WC-type NbN, dilute B incorporated on the N sublattice / r2SCAN / heat of solution ΔH_sol at the solubility limit: 2.19 eV / volume change ΔV: 2.7 Å³ per solute atom